1. Sc2NiAu [Fm-3m]: DFT (r2SCAN) ħω_p (intraband, unscreened) 6.22 eV, lowest plasmon energy 12.31 eV, fraction of incident sunlight absorbed by an opaque specimen 41 %, VLT (10 nm film) 43 %, avg. Im ε_inter for λ from 800 to 2500 nm 6.5
2. MgZrRh2 [Fm-3m]: DFT (r2SCAN) ħω_p (intraband, unscreened) 3.46 eV, lowest plasmon energy 13.65 eV, fraction of incident sunlight absorbed by an opaque specimen 42 %, VLT (10 nm film) 32 %, avg. Im ε_inter for λ from 800 to 2500 nm 52
3. CuAu3Zn4 [R-3m]: DFT (r2SCAN) ħω_p (intraband, unscreened) 9.02 eV, minimum principal-axis bare plasma energy ħω_p,min 8.77 eV, lowest plasmon energy 11.99 eV, plasmonic figure of merit −ε′/ε″ at 633 nm 1.7, fraction of incident sunlight absorbed by an opaque specimen 19 %, VLT (10 nm film) 36 %
4. Y3AgAl3Ge2 [P-62m]: DFT (r2SCAN) ħω_p (intraband, unscreened) 3.25 eV, minimum principal-axis bare plasma energy ħω_p,min 2.61 eV, lowest plasmon energy 14.85 eV, fraction of incident sunlight absorbed by an opaque specimen 44 %, VLT (10 nm film) 22 %, bandwidth of hyperbolic dispersion 0.00 eV
5. NbNi4Cu [F-43m]: DFT (r2SCAN) ħω_p (intraband, unscreened) 2.47 eV, lowest plasmon energy 9.60 eV, plasmonic figure of merit −ε′/ε″ at 633 nm 0.34, fraction of incident sunlight absorbed by an opaque specimen 35 %, VLT (10 nm film) 20 %, avg. Im ε_inter for λ from 800 to 2500 nm 71
6. PdPt3Ga [Cmcm]: DFT (r2SCAN) ħω_p (intraband, unscreened) 4.02 eV, minimum principal-axis bare plasma energy ħω_p,min 3.37 eV, lowest plasmon energy 21.79 eV, plasmonic figure of merit −ε′/ε″ at 633 nm 0.39, fraction of incident sunlight absorbed by an opaque specimen 33 %, VLT (10 nm film) 19 %
7. Mg2Pt5Au [Pbam]: DFT (r2SCAN) ħω_p (intraband, unscreened) 4.64 eV, minimum principal-axis bare plasma energy ħω_p,min 4.28 eV, lowest plasmon energy 23.29 eV, plasmonic figure of merit −ε′/ε″ at 633 nm 0.14, fraction of incident sunlight absorbed by an opaque specimen 32 %, VLT (10 nm film) 15 %
8. Ca3Ni4Ge4 [I-43m]: DFT (r2SCAN) ħω_p (intraband, unscreened) 2.95 eV, lowest plasmon energy 14.33 eV, plasmonic figure of merit −ε′/ε″ at 633 nm 0.11, fraction of incident sunlight absorbed by an opaque specimen 48 %, VLT (10 nm film) 32 %, avg. Im ε_inter for λ from 800 to 2500 nm 23
9. Lu5Ga3 [P63/mcm]: DFT (r2SCAN) ħω_p (intraband, unscreened) 1.89 eV, minimum principal-axis bare plasma energy ħω_p,min 1.74 eV, lowest plasmon energy 13.97 eV, plasmonic figure of merit −ε′/ε″ at 633 nm 0.11, fraction of incident sunlight absorbed by an opaque specimen 45 %, VLT (10 nm film) 27 %
10. Ca2CuZn5 [Cmcm]: DFT (r2SCAN) ħω_p (intraband, unscreened) 4.54 eV, minimum principal-axis bare plasma energy ħω_p,min 3.73 eV, lowest plasmon energy 10.99 eV, plasmonic figure of merit −ε′/ε″ at 633 nm 1.3, fraction of incident sunlight absorbed by an opaque specimen 24 %, VLT (10 nm film) 30 %
11. YAu4Sn2 [R-3m]: DFT (r2SCAN) ħω_p (intraband, unscreened) 5.35 eV, minimum principal-axis bare plasma energy ħω_p,min 4.43 eV, lowest plasmon energy 11.39 eV, plasmonic figure of merit −ε′/ε″ at 633 nm 1.2, fraction of incident sunlight absorbed by an opaque specimen 29 %, VLT (10 nm film) 39 %
12. Co4Zn3 [I4/mmm]: DFT (r2SCAN) ħω_p (intraband, unscreened) 6.70 eV, minimum principal-axis bare plasma energy ħω_p,min 5.86 eV, lowest plasmon energy 13.30 eV, plasmonic figure of merit −ε′/ε″ at 633 nm 0.51, fraction of incident sunlight absorbed by an opaque specimen 31 %, VLT (10 nm film) 24 %
13. Ti2MnPt [Fm-3m]: DFT (r2SCAN) ħω_p (intraband, unscreened) 5.03 eV, lowest plasmon energy 12.78 eV, plasmonic figure of merit −ε′/ε″ at 633 nm 0.32, fraction of incident sunlight absorbed by an opaque specimen 37 %, VLT (10 nm film) 28 %, avg. Im ε_inter for λ from 800 to 2500 nm 43
14. YSc2AuN [P4/mmm]: DFT (r2SCAN) ħω_p (intraband, unscreened) 2.44 eV, minimum principal-axis bare plasma energy ħω_p,min 1.95 eV, lowest plasmon energy 12.65 eV, fraction of incident sunlight absorbed by an opaque specimen 56 %, VLT (10 nm film) 34 %, bandwidth of hyperbolic dispersion 0.00 eV
15. TiRhSi2 [Pnma]: DFT (r2SCAN) ħω_p (intraband, unscreened) 2.58 eV, minimum principal-axis bare plasma energy ħω_p,min 1.56 eV, lowest plasmon energy 20.31 eV, fraction of incident sunlight absorbed by an opaque specimen 48 %, VLT (10 nm film) 15 %, bandwidth of hyperbolic dispersion 0.00 eV
16. Au6ZnGe2 [C2/m]: DFT (r2SCAN) ħω_p (intraband, unscreened) 6.12 eV, minimum principal-axis bare plasma energy ħω_p,min 5.80 eV, plasmonic figure of merit −ε′/ε″ at 633 nm 0.71, fraction of incident sunlight absorbed by an opaque specimen 28 %, VLT (10 nm film) 21 %, bandwidth of hyperbolic dispersion 0.00 eV
17. Ba3Te2 [R-3m]: r2SCAN+rVV10 ħω_p (intraband, unscreened) 0.71 eV, minimum principal-axis bare plasma energy ħω_p,min 0.58 eV, lowest plasmon energy 9.82 eV, fraction of incident sunlight absorbed by an opaque specimen 82 %, VLT (10 nm film) 85 %, bandwidth of hyperbolic dispersion 0.00 eV
18. Y2Zn2Te [P-6m2]: DFT (r2SCAN) ħω_p (intraband, unscreened) 2.83 eV, minimum principal-axis bare plasma energy ħω_p,min 2.02 eV, lowest plasmon energy 13.83 eV, fraction of incident sunlight absorbed by an opaque specimen 54 %, VLT (10 nm film) 58 %, bandwidth of hyperbolic dispersion 0.00 eV
19. V5W5Cr2 [C2/m]: DFT (r2SCAN) ħω_p (intraband, unscreened) 5.42 eV, minimum principal-axis bare plasma energy ħω_p,min 4.94 eV, lowest plasmon energy 11.02 eV, fraction of incident sunlight absorbed by an opaque specimen 36 %, VLT (10 nm film) 16 %, bandwidth of hyperbolic dispersion 0.00 eV
20. BiSc6Se2S3 [C2/m]: DFT (r2SCAN) ħω_p (intraband, unscreened) 3.12 eV, minimum principal-axis bare plasma energy ħω_p,min 2.27 eV, lowest plasmon energy 18.33 eV, plasmonic figure of merit −ε′/ε″ at 633 nm 0.06, fraction of incident sunlight absorbed by an opaque specimen 51 %, VLT (10 nm film) 46 %
21. Fe3Pd4Cu [I4/mmm]: DFT (r2SCAN) ħω_p (intraband, unscreened) 5.91 eV, minimum principal-axis bare plasma energy ħω_p,min 5.78 eV, plasmonic figure of merit −ε′/ε″ at 633 nm 0.26, fraction of incident sunlight absorbed by an opaque specimen 35 %, VLT (10 nm film) 19 %, bandwidth of hyperbolic dispersion 0.00 eV
22. YMgPt2P2 [P63/mmc]: DFT (r2SCAN) ħω_p (intraband, unscreened) 4.93 eV, minimum principal-axis bare plasma energy ħω_p,min 4.29 eV, lowest plasmon energy 18.76 eV, plasmonic figure of merit −ε′/ε″ at 633 nm 0.55, fraction of incident sunlight absorbed by an opaque specimen 42 %, VLT (10 nm film) 47 %
23. La2Au3Zn4Ga [P-4m2]: DFT (r2SCAN) ħω_p (intraband, unscreened) 4.51 eV, minimum principal-axis bare plasma energy ħω_p,min 2.93 eV, lowest plasmon energy 12.00 eV, plasmonic figure of merit −ε′/ε″ at 633 nm 0.58, fraction of incident sunlight absorbed by an opaque specimen 34 %, VLT (10 nm film) 32 %
24. La3O4Te [P4/mmm]: DFT (r2SCAN) ħω_p (intraband, unscreened) 2.55 eV, minimum principal-axis bare plasma energy ħω_p,min 0.12 eV, lowest plasmon energy 1.84 eV, extent of the optically clear region above the plasmon energy 2.79 eV, fraction of incident sunlight absorbed by an opaque specimen 70 %, VLT (10 nm film) 96 %